Computed values

r²SCAN run on Cu₂SiSe₂S in Cmc2₁, orthorhombic finished: bulk modulus B = 77 GPa
r2SCAN+rVV10 run on Pt₂GeBi₃ in Pm, monoclinic finished: imaginary dielectric function ε2 (interband only) at 0.5 eV = 37, imaginary dielectric function ε2 (interband only) at 0.75 eV = 32, imaginary dielectric function ε2 (interband only) at 1 eV = 32, imaginary dielectric function ε2 (interband only) at 1.25 eV = 36, imaginary dielectric function ε2 (interband only) at 1.5 eV = 34, imaginary dielectric function ε2 (interband only) at 2 eV = 30
r2SCAN+rVV10 run on RbTl2HCl4 in Fmm2 finished: hole effective mass along the c axis = 0.37 m_e, m*h,a = 0.39 m_e, hole eff. mass (b direction) = 2.2 m_e
r2SCAN+rVV10 run on Hf₃Te₂ (001)/In (001) interface finished: ideal work of separation (W_sep) = 0.485 J/m^2, d_min (film–substrate) = 3.28 Å, contact potential difference Φ(Hf₃Te₂) − Φ(In) = 0.0480 eV
r2SCAN+rVV10 run on CsHg₂VBr₈ in P1̄, triclinic finished: mean atomic volume = 33 Å³/atom
r²SCAN run on Ru in R-3m finished: reflectivity at 450 nm = 75 %, reflectivity at 550 nm = 74 %, reflectivity at 633 nm = 72 %, reflectivity at 650 nm = 72 %
r²SCAN run on Li₄Pd₃ in I4/mmm, tetragonal finished: hyperbolic spectral bandwidth Δ(ħω) = 0.00 eV, average interband dielectric loss factor ε″ over the 800–2500 nm band = 14
r²SCAN run on TaVSb4 in Cm finished: ρλ figure of merit along the worst transport axis = 139 ×10⁻¹⁶ Ω m²